Simulation summary

Crystal; Symmetry; System; Functional; Remark; Result
monoclinic Li₃Zn₂SbO₆; C2/m; hole carriers; r2SCAN+SOC; -; "highest power factor normalised by the relaxation time at 300 K 24 ×10¹⁰ W/(m K² s); highest power factor normalised by the relaxation time at 600 K 42 ×10¹⁰ W/(m K² s); highest power factor normalised by the relaxation time at 900 K 48 ×10¹⁰ W/(m K² s)"
tetragonal Cs₃CoCl₅; I4/mcm; -; r2SCAN+U+rVV10; -; "first moment of the normalized cesium partial phonon density of states 57 1/cm; first moment of the normalized cobalt partial phonon density of states 183 1/cm; first moment of the normalized chlorine partial phonon density of states 137 1/cm"
cubic KBaSb; F4̄3m; -; DFT-HSE06; -; theoretical VBM–CBM gap 1.8 eV
tetragonal LaZr₃; P4/mmm; -; DFT-r2SCAN; -; "La 5d contribution to N(E_F) in states per eV per La atom 1.18; La 4f contribution to N(E_F) in states per eV per La atom 0.19; Zr 4d contribution to N(E_F) in states per eV per Zr atom 1.06"
tetragonal Cs₂AlH₅; P4/mmm; -; SevenNet-l3i5 (machine-learned potential); -; lowest ω_opt(Γ) (< 0 if imaginary) -333.5 1/cm
CdCl2-type nickel chloride; -; at T = 300 K; r2SCAN+U+rVV10; -; "a-axis lattice thermal conductivity 15 W/mK; lattice contribution to the b-axis thermal conductivity 15 W/mK; κ_L along c 1.5 W/mK"
cubic Cu₃MgTe₄; P4̄3m; -; DFT-r2SCAN; -; density of states at the Fermi energy including spin-orbit interaction 0.60 per eV per atom
ZrSiO glass (atomic ratio Zr:Si:O = 16.7:16.7:66.7); -; N-on-O substitution (N_O); DFT-HSE06; "this method missed its lab check; a learned potential made the glass"; "site-to-site standard deviation of the vertical transition level (0 → +1) relative to the valence band maximum 0.41 eV; site-to-site standard deviation of the vertical transition level (0 → -1) relative to the valence band maximum 0.51 eV; site-to-site standard deviation of the vertical transition level (-1 → 0) relative to the valence band maximum 0.55 eV"
rhombohedral Ag₆ThBr₁₂; R3̄; -; r2SCAN+rVV10; -; "mean atoms-in-molecules (AIM) basin volume for Ag 20.6 Å³; mean atoms-in-molecules (AIM) basin volume for Th 21.2 Å³; mean atoms-in-molecules (AIM) basin volume for Br 33.5 Å³"
trigonal BaPdPtO₆; P312; at T = 600 K; DFT-r2SCAN; -; "third-order force as a percentage of the second-order force for classical thermal displacements 21; percent 4-phonon contribution to τ⁻¹ of heat-carrying phonons 14; coherence contribution to lattice thermal conductivity in percent 7"
trigonal Ta₆CN₂; P312; -; PET-OMAD-S (machine-learned potential); -; "elastic modulus C44 154.3 GPa; Poisson's ratio ν_H in the Hill approximation 0.283; longitudinal sound speed in the polycrystalline material 5.310 km/s; v_t (polycrystal) 2.920 km/s; θ_D from elastic constants 409.5 K"
matlockite-type SrClF; P4/nmm; Cl on F's site; r2SCAN with HSE06 band edges; further charges may be stable; "no-phonon line energy for electron trapping by the defect in charge state +1 5.98 eV; relaxation energy E_rel (electron capture, initial charge +1) 1.55 eV; mean energy of the phonons coupled to electron capture by a center of charge +1 31 meV; lower bound on the Huang–Rhys factor S for electron capture in charge state +1 49.5; classical nonradiative multiphonon (NMP) barrier for electron capture in charge state +1 3.17 eV; emission peak energy for radiative electron capture in charge state +1 4.43 eV"
Hg₃S₂Cl₂(100)/TiO₂(100) (P4₂/mnm); -; -; r2SCAN+rVV10 with HSE06 band edges; -; "valence-band offset (film minus the substrate) 0.411 eV; conduction-band offset (film minus the substrate) 0.113 eV"
triclinic manganese mononitride; P1̄; -; DFT-r2SCAN; -; "energy above the convex hull 68 meV/atom; cohesive energy per atom 4.53 eV per atom; density ρ 5.06 g/cm^3"
cubic V₂MoCr; F4̄3m; -; DFT-r2SCAN; -; "nearest-neighbour V–Cr distance 2.58 Å; nearest-neighbour V–Mo distance 2.58 Å"
BaCeO3; Imma; holes; HSE06+SOC; -; "S at carrier concentration 1e+18 cm⁻³ and T = 300 K 545 uV/K; S at carrier concentration 1e+19 cm⁻³ and T = 300 K 350 uV/K; S at carrier concentration 1e+20 cm⁻³ and T = 300 K 184 uV/K; S at carrier concentration 1e+21 cm⁻³ and T = 300 K 92 uV/K"
tetragonal KBa₂Bi₂O₇; I4mm; -; DFT-r2SCAN; -; density of electronic states at ε_F 0.11 per eV per atom
Rb2TlFeO4; I-4; -; DFT-HSE06; -; "max abs(m) in Fe atomic spheres 3.79 Bohr magnetons; max abs(m) in O atomic spheres 0.13 Bohr magnetons"
hexagonal ordered BaAgSb₀.₅P₀.₅; P6̄m2; -; r2SCAN+rVV10; -; "first moment of the normalized barium partial phonon density of states 84 1/cm; first moment of the normalized silver partial phonon density of states 90 1/cm; first moment of the normalized antimony partial phonon density of states 114 1/cm; first moment of the normalized phosphorus partial phonon density of states 179 1/cm"
rhombohedral ordered W₀.₅Mo₀.₅O₃; R3m; -; DFT-r2SCAN; -; "ab-plane effective electron mass 1.4 m₀; effective electron mass in the c direction 1.3 m₀"
tetragonal Sc₂MgIr₄In; P4/mmm; -; PBEsol+SOC; -; "Eliashberg coupling constant λ 0.14; relative contribution of the three lowest phonon branches to λ 24 %; superconducting critical temperature T_c 0.00 K; anisotropic superconducting transition temperature 0.00 K; electronic heat capacity coefficient renormalised by electron-phonon coupling 6.8 mJ/(K² mol of formula units); density of states at the Fermi level for both spins 0.32 per eV per atom"
orthorhombic LaPtAl; Pbcm; -; DFT-r2SCAN; -; "per-atom electron population of the occupied La(5d) states 2.2; occupied La 5d band center relative to the Fermi level -2.39 eV; per-atom electron population of the occupied La(4f) states 0.2; occupied La 4f band center relative to the Fermi level -2.14 eV; per-atom electron population of the occupied Pt(5d) states 8.9; occupied Pt 5d band center relative to the Fermi level -3.84 eV"
Mo4Mn3; P6/mmm; -; DFT-r2SCAN; -; "Mo 4d contribution to N(E_F) in states per eV per Mo atom 0.54; Mn 3d contribution to N(E_F) in states per eV per Mn atom 0.50"
SrGaAsO; P63mc; -; DFT-r2SCAN; -; "avg. Bader charge (Sr) 1.56 e; avg. Bader charge (Ga) 1.02 e; avg. Bader charge (As) -1.15 e; avg. Bader charge (O) -1.42 e"